{"compound": "hexagonal As2 Ca3 P1", "space_group": "P-62m", "method": "HSE06 with spin–orbit coupling", "undoped Seebeck coefficient (300 K) [μV/K]": -411, "undoped Seebeck coefficient (600 K) [μV/K]": -275, "undoped Seebeck coefficient (900 K) [μV/K]": -225}
{"compound": "monoclinic Cd1 Cu2 S1 Se3 Sn1", "space_group": "Cm", "method": "r²SCAN with spin–orbit coupling", "remark": "The undoped crystal's own electrons and holes change the coefficient by 10 μV/K or more up to 10¹⁹ per cm³ at 300 K, up to 10²⁰ at 600 K and up to 10²⁰ at 900 K, and the second set's often at heavier doping and lower temperature too. Those values, of which some even have their sign reversed, hang on the gap, and on giving electrons and holes the same relaxation time. r2SCAN usually makes a gap too narrow. HSE06 gives these bands a gap of 0.71 eV", "undoped Seebeck coefficient (best conducting, 300 K) [μV/K]": -104, "undoped Seebeck coefficient (best conducting, 600 K) [μV/K]": -78, "undoped Seebeck coefficient (best conducting, 900 K) [μV/K]": -69, "undoped Seebeck coefficient (second, 300 K) [μV/K]": -86, "undoped Seebeck coefficient (second, 600 K) [μV/K]": -52, "undoped Seebeck coefficient (second, 900 K) [μV/K]": -39}
{"compound": "hexagonal Ca5 F1 P3", "space_group": "P6_3/mcm", "method": "r²SCAN with spin–orbit coupling", "undoped Seebeck coefficient (600 K) [μV/K]": 636, "undoped Seebeck coefficient (900 K) [μV/K]": 426}
{"compound": "hexagonal Ag1 Bi1 Ca1", "space_group": "P6_3mc", "method": "r²SCAN with spin–orbit coupling", "remark": "The undoped crystal's own electrons and holes change the coefficient by 10 μV/K or more up to 10²⁰ per cm³ at 300 K, up to 10²⁰ at 600 K and up to 10²⁰ at 900 K, and the second set's often at heavier doping and lower temperature too. Those values, of which some even have their sign reversed, hang on the overlap, and on giving electrons and holes the same relaxation time. r2SCAN can close a real gap. HSE06 gives these bands no gap", "undoped Seebeck coefficient (300 K) [μV/K]": -44, "undoped Seebeck coefficient (600 K) [μV/K]": -62, "undoped Seebeck coefficient (900 K) [μV/K]": -71}
{"compound": "CuIn2PS2", "space_group": "I-4m2", "method": "HSE06 with spin–orbit coupling", "undoped Seebeck coefficient (600 K) [μV/K]": -575, "undoped Seebeck coefficient (900 K) [μV/K]": -382}
{"compound": "trigonal Bi1 O6 Pd1 Sb1", "space_group": "P-31c", "method": "r²SCAN with spin–orbit coupling", "remark": "The undoped crystal's own electrons and holes change the coefficient by 10 μV/K or more up to 10¹⁸ per cm³ at 900 K, and the second set's often at heavier doping and lower temperature too. Those values hang on the gap, and on giving electrons and holes the same relaxation time. r2SCAN usually makes a gap too narrow. HSE06 gives these bands a gap of 2.10 eV", "undoped Seebeck coefficient (900 K) [μV/K]": -80}
{"compound": "GaAlTe2", "space_group": "P-6m2", "method": "r²SCAN with spin–orbit coupling", "remark": "The undoped crystal's own electrons and holes change the coefficient by 10 μV/K or more up to 10¹⁸ per cm³ at 900 K, and the second set's often at heavier doping and lower temperature too. Those values hang on the gap, and on giving electrons and holes the same relaxation time. r2SCAN usually makes a gap too narrow. HSE06 gives these bands a gap of 1.10 eV", "undoped Seebeck coefficient (a, 600 K) [μV/K]": -440, "undoped Seebeck coefficient (a, 900 K) [μV/K]": -330, "undoped Seebeck coefficient (c, 600 K) [μV/K]": 642, "undoped Seebeck coefficient (c, 900 K) [μV/K]": 462}
{"compound": "MgCd2O3", "space_group": "P-3m1", "method": "r²SCAN with spin–orbit coupling", "remark": "The undoped crystal's own electrons and holes change the coefficient by 10 μV/K or more up to 10¹⁸ per cm³ at 900 K, and the second set's often at heavier doping and lower temperature too. Those values hang on the gap, and on giving electrons and holes the same relaxation time. r2SCAN usually makes a gap too narrow. HSE06 gives these bands a gap of 2.08 eV", "undoped Seebeck coefficient (a, 900 K) [μV/K]": -468, "undoped Seebeck coefficient (c, 900 K) [μV/K]": -363}
{"compound": "hexagonal As1 Ba1 Li1", "space_group": "P-6m2", "method": "HSE06 with spin–orbit coupling", "undoped Seebeck coefficient (900 K) [μV/K]": -86}
{"compound": "orthorhombic Ge1 In2 S4", "space_group": "Pnma", "method": "r²SCAN with spin–orbit coupling", "remark": "The undoped crystal's own electrons and holes change the coefficient by 10 μV/K or more up to 10¹⁸ per cm³ at 900 K, and the second set's often at heavier doping and lower temperature too. Those values hang on the gap, and on giving electrons and holes the same relaxation time. r2SCAN usually makes a gap too narrow. HSE06 gives these bands a gap of 1.30 eV", "undoped Seebeck coefficient (a, 600 K) [μV/K]": -750, "undoped Seebeck coefficient (a, 900 K) [μV/K]": -566, "undoped Seebeck coefficient (b, 600 K) [μV/K]": -249, "undoped Seebeck coefficient (b, 900 K) [μV/K]": -146, "undoped Seebeck coefficient (c, 600 K) [μV/K]": -538, "undoped Seebeck coefficient (c, 900 K) [μV/K]": -448}
{"compound": "tetragonal Pb1 Pt5 Si1", "space_group": "P4/mmm", "method": "r²SCAN with spin–orbit coupling", "remark": "The undoped crystal's own electrons and holes change the coefficient by 10 μV/K or more up to 10²¹ per cm³ at 300 K, up to 10²¹ at 600 K and up to 10²¹ at 900 K, and the second set's often at heavier doping and lower temperature too. Those values, of which some even have their sign reversed, hang on the overlap, and on giving electrons and holes the same relaxation time. HSE06 gives these bands no gap", "undoped Seebeck coefficient (300 K) [μV/K]": -5, "undoped Seebeck coefficient (600 K) [μV/K]": -8, "undoped Seebeck coefficient (900 K) [μV/K]": -10}
{"compound": "cristobalite-like germanium diselenide", "space_group": "I-42d", "method": "r²SCAN with spin–orbit coupling", "undoped Seebeck coefficient (a, 900 K) [μV/K]": -246, "undoped Seebeck coefficient (c, 900 K) [μV/K]": -430}
{"compound": "orthorhombic Se4 Sn2 Zr1", "space_group": "Pbam", "method": "r²SCAN with spin–orbit coupling", "remark": "The undoped crystal's own electrons and holes change the coefficient by 10 μV/K or more up to 10¹⁸ per cm³ at 600 K and up to 10¹⁹ at 900 K, and the second set's often at heavier doping and lower temperature too. Those values hang on the gap, and on giving electrons and holes the same relaxation time. r2SCAN usually makes a gap too narrow. HSE06 gives these bands a gap of 0.99 eV", "undoped Seebeck coefficient (600 K) [μV/K]": -22, "undoped Seebeck coefficient (900 K) [μV/K]": -34}
{"compound": "MgGa2SnAs4", "space_group": "I-42m", "method": "r²SCAN with spin–orbit coupling", "remark": "The undoped crystal's own electrons and holes change the coefficient by 10 μV/K or more up to 10¹⁸ per cm³ at 900 K, and the second set's often at heavier doping and lower temperature too. Those values hang on the gap, and on giving electrons and holes the same relaxation time. r2SCAN usually makes a gap too narrow. HSE06 gives these bands a gap of 1.10 eV", "undoped Seebeck coefficient (600 K) [μV/K]": -462, "undoped Seebeck coefficient (900 K) [μV/K]": -303}
{"compound": "cubic Ba2 O6 Te1 Zn1", "space_group": "Fm-3m", "method": "r²SCAN with spin–orbit coupling", "undoped Seebeck coefficient (900 K) [μV/K]": -695}
{"compound": "rhombohedral Ba1 Li2 Mg2 Si2", "space_group": "R-3m", "method": "r²SCAN with spin–orbit coupling", "remark": "The undoped crystal's own electrons and holes change the coefficient by 10 μV/K or more up to 10²⁰ per cm³ at 300 K, up to 10²⁰ at 600 K and up to 10²⁰ at 900 K, and the second set's often at heavier doping and lower temperature too. Those values, of which some even have their sign reversed, hang on the overlap, and on giving electrons and holes the same relaxation time. r2SCAN can close a real gap. HSE06 gives these bands no gap", "undoped Seebeck coefficient (300 K) [μV/K]": -19, "undoped Seebeck coefficient (600 K) [μV/K]": -26, "undoped Seebeck coefficient (900 K) [μV/K]": -29}